DFT results

r²SCAN run on cubic Al2Sr3Si3O12 in Ia-3d finished: total magnetic moment = 0.00 μB per formula unit